According to r²SCAN+rVV10, MoO8V2 (Cmm2, orthorhombic) has a density of 3.82 g/cm³, an energy above competing phases of 39 meV/atom and a cohesive energy of 5.82 eV/atom.